Formula, Symmetry, Case, Functional, Result
tantalum oxytrifluoride, "Cmcm, No. 63", -, r2SCAN+rVV10, energy cost of exfoliation per unit area (ΔE_exf) 27.9 meV Å⁻²
sodium hexafluoroantimonate, "R-3, No. 148", -, the Bethe-Salpeter equation (on r2SCAN's bands), BSE binding energy of the lowest singlet exciton 3.735 eV; energy of the first bright exciton relative to the lowest singlet exciton 922 meV; total oscillator strength f_tot of the first bright exciton 0.92 per nm³; first bright exciton's oscillator strength in its most strongly absorbed polarisation 2.7 per nm³; ΔEST 391.1 meV
potassium hexafluorotitanate, "P-3m1, No. 164", -, r2SCAN+rVV10, modulus of elasticity in shear 20 GPa; tensile modulus 52 GPa
BaMg2N2, "I4/mmm, No. 139", -, r2SCAN+rVV10, D_calc 4.55 g cm⁻³; atomization energy per atom 3.91 eV per atom
Sr2Ca2Pd, P4/mmm, -, DFT-r2SCAN, fraction of incident solar radiation absorbed by a flat surface 33 %; localised surface plasmon Q factor (−ε1/ε2) for 633 nm light 1.17; reflectance R at λ = 633 nm 67 %; visible light transmittance of a film 10 nm thick 56 %; polarization contrast in reflectance at 633 nm 2 points; mean interband contribution to Im ε between 800 and 2500 nm 30.9
LiCaAu2P2, "P-3m1, No. 164", -, DFT-r2SCAN, modulus of elasticity in shear 21 GPa; tensile modulus 56 GPa
KLiS, "F-43m, No. 216", -, DFT (LDA), average volume per atom 24.2 Å^3/atom
AcAlSi, P-6m2, -, anisotropic Eliashberg theory in PBEsol, superconducting transition temperature from anisotropic Eliashberg theory 0.0 K
KRh4Zn2P2, I4/mmm, -, DFT-r2SCAN, formation energy from the elements -0.65 eV per atom
ordered ZrSb0.5P0.5, "P6_3/mmc, No. 194", -, DFT-r2SCAN, intrinsic resistivity at 300 K 30.2 μΩ·cm
Ti8Mo3Rh5, "Pm-3m, No. 221", -, DFT-r2SCAN, D_calc 8.24 g cm⁻³; ΔE vs. competing phases -63 meV per atom; atomization energy per atom 5.75 eV per atom; D(EF) 0.264 per eV per atom
ordered Ba0.5Ca0.5I2, "C2/m, No. 12", -, DFT-HSE06, calculated Eg (direct) 4.49 eV
Ag2ReCl6, R-3, transition: Néel, r2SCAN linear response, Curie-Weiss temperature from linear response -114 K
La4OsI5, "C2/m, No. 12", -, r2SCAN+rVV10, D_calc 5.97 g cm⁻³; ΔE vs. competing phases 0 meV per atom; atomization energy per atom 4.64 eV per atom; D(EF) 0.54 per eV per atom
ordered Sr0.5Ca0.5HfO3, "R3, No. 146", -, PBE0, calculated Eg (direct) 7.24 eV; D_calc 6.83 g cm⁻³; ΔE vs. competing phases 46 meV per atom
scandium monoboride, "R-3m, No. 166", -, PBEsol with the coupling to phonons, electronic heat capacity coefficient γel 3.58 mJ/(mol K²)
CsPbBiBr6, P-1, -, r2SCAN+rVV10, D_calc 5.31 g cm⁻³; atomization energy per atom 2.88 eV per atom
KCaI2Br, "Cmcm, No. 63", -, "r2SCAN+rVV10, averaged at 300 K", mean hole effective mass mh* 1.52 m0
zirconium monosulfide, "P6_3/mmc, No. 194", -, DFT (LDA), lowest optical phonon frequency at Γ (imaginary shown as negative) 185.3 cm^-1
Ge2BiSbTe5, "R3m, No. 160", "neutral Ge-site vacancy (site 2 of 2), 36-site supercell", r2SCAN+rVV10, calculated maximum gap around the Fermi energy 0.443 eV; calculated HOMO-LUMO gap 0.000 eV
KZnSb, "P6_3/mmc, No. 194", -, DFT-PBEsol, calculated smallest direct gap 0.600 eV
half-Heusler titanium cobalt antimonide, "F-43m, No. 216", biaxially strained by +1.2% in the (001) plane, DFT (LDA), calculated smallest direct gap 1.731 eV
LiPb, R-3m, -, r2SCAN+rVV10, D_calc 8.10 g cm⁻³; atomization energy per atom 2.67 eV per atom; D(EF) 0.172 per eV per atom
MoPSe2, "P-3m1, No. 164", -, r2SCAN+D4, average volume per atom 20.8 Å^3/atom